Computed values

Formula & Symmetry & Theory & Remark & Result \\
\hline
Hf4N4Ti & I4/m & r2SCAN & - & cell volume 223.9 Å³; number of atoms in the cell 18; volume per atom 12.44 Å³ \\
PbB2Se2S2 & C2 & LDA & - & cell volume 272.6 Å³; number of formula units Z 2 \\
CoGe2NiTi2 & Pmc2_1 & r²SCAN+rVV10 & - & cell volume 162.2 Å³; number of atoms in the cell 12 \\
Sc2Ni3Si & P63/mmc & PBE & - & cell volume 167.4 Å³; number of atoms in the cell 12 \\
HfO5SrV & C2/c & r²SCAN+U & - & cell volume (Z = 4) 453.1 Å³ \\
Se3SnTe3Zr2 & P3m1 & rVV10 & - & cell volume (Z = 1) 266.2 Å³ \\
CaZnO2 & P-4m2 & rigid-ion Morse (force field) & - & cell volume (Z = 2) 116.6 Å³ \\
Cs2MnO4 & Pnma & r²SCAN+U & - & cell volume 591.4 Å³; number of formula units Z 4 \\
Li4P2Se6 & P-31m & HSE06 & - & cell volume (12 atoms) 244.6 Å³; volume per atom 20.38 Å³ \\
BaHfO6SrTi & P4/mmm & PBEsol & - & cell volume 262.6 Å³; number of atoms in the cell 20 \\
CrMoN2 & P4/mmm & SevenNet-0 (machine-learned potential) & - & cell volume 39.29 Å³; number of atoms in the cell 4; volume per atom 9.822 Å³ \\
Na2Se4SnSr & Fmm2 & r²SCAN+rVV10 & - & cell volume (32 atoms) 832.0 Å³; volume per atom 26.00 Å³ \\
C3N6Sc2 & C2/m & PBEsol & - & cell volume (Z = 2) 235.6 Å³; volume per atom 10.71 Å³ \\
Al3CoCu & I4mm & PET-OMat-S (machine-learned potential) & doubtful: it relaxed to a cell whose proportions differ from the given one's by over 8% & cell volume (Z = 2) 131.7 Å³ \\
H8SeSr8Te3 & C2/m & PBEsol & - & cell volume (Z = 2) 849.5 Å³ \\
Ba2HfF8 & Cm & r2SCAN & - & cell volume (22 atoms) 339.7 Å³ \\
CoPd4Pt3 & C2/m & EAM (force field) & - & cell volume 228.7 Å³; number of formula units Z 2 \\
IrPd2Zn5 & I4/mmm & PET-OMat-S (machine-learned potential) & - & cell volume (Z = 2) 229.7 Å³; volume per atom 14.36 Å³ \\
Pt5SiTi & Cmcm & r2SCAN & - & cell volume 420.6 Å³; number of atoms in the cell 28 \\
KHfTe2 & R3m & HSE06 & - & cell volume (hexagonal axes, 12 atoms) 371.7 Å³ \\
IOTl3 & Pm-3m & SevenNet-0 (machine-learned potential) & - & cell volume 144.6 Å³; number of atoms in the cell 5 \\
BiNi6Ti & P4/mmm & SG4 & - & cell volume (Z = 1) 98.85 Å³ \\
GeSn & I-4m2 & PBE & - & cell volume 95.41 Å³; number of formula units Z 2; volume per atom 23.85 Å³ \\
RuNi3Si2 & P4mm & PBEsol & - & cell volume 69.22 Å³; number of atoms in the cell 6 \\
P2Ru2Y & I4/mmm & BLYP+U & - & cell volume (Z = 2) 166.7 Å³ \\
C2LiLuO6 & R-3 & PBEsol & - & cell volume (hexagonal axes, Z = 3) 311.3 Å³ \\
K2Sr(SO4)2 & R-3m & r2SCAN & - & cell volume (hexagonal axes) 536.2 Å³; number of atoms in the cell 39 \\
S8SnTi4 & R-3m & r2SCAN & - & cell volume (hexagonal axes) 831.9 Å³; number of atoms in the cell 39; volume per atom 21.33 Å³ \\
Co4EuSn6 & I-42m & PBE+U & - & cell volume (Z = 2) 432.5 Å³; volume per atom 19.66 Å³ \\
ReSSe3W & Pmn2_1 & rVV10 & - & cell volume (12 atoms) 246.5 Å³ \\
cristobalite-type BPO4 & I-4 & PBE & - & cell volume (12 atoms) 131.3 Å³ \\
CrMn3Mo2 & R-3m & HSE06 & - & cell volume (hexagonal axes) 217.4 Å³; number of atoms in the cell 18 \\